Computed values

InAlPI [P4mm] was studied in LDA, where its volume of the conventional unit cell equals 103.5 Å³, its number of atoms in the cell equals 4 and its volume per atom equals 25.86 Å³.
Within r2SCAN, C15 HfMo2 is found to have a unit cell volume of 430.2 Å³ and a number of formula units Z of 8.
Mg4Pt2PdAu [R-3m] was studied in PBEsol, where its unit cell volume (hexagonal axes) equals 380.6 Å³, its number of formula units Z equals 3 and its volume per atom equals 15.86 Å³.
Within PBEsol, ilmenite-type MnNiO3 is found to have a unit cell volume (hexagonal axes, 30 atoms) of 272.9 Å³.
Within r2SCAN+D4, α-quartz-type GaAsO4 [P3121] is found to have a unit cell volume of 241.4 Å³ and a number of atoms in the cell of 18.
MgHg2Zn2Se5 [I-4m2] was studied in PBEsol, where its conventional cell volume equals 511.8 Å³ and its number of atoms in the cell equals 20.
Within MS2, BaSn5 [P6/mmm] is found to have a conventional cell volume (Z = 1) of 180.7 Å³ and a volume per atom of 30.11 Å³.
Within PBE, CaMgCuS3 [P-6] is found to have a volume of the unit cell (6 atoms) of 126.1 Å³ and a volume per atom of 21.02 Å³.